r2SCAN+rVV10 with HSE06 band edges run on wurtzite indium(III) antimonide (#186), Zn incorporated on the In sublattice, growth conditions most conducive to defect formation finished: ΔHf (EF = E_VBM + Eg/2) = 0.13 eV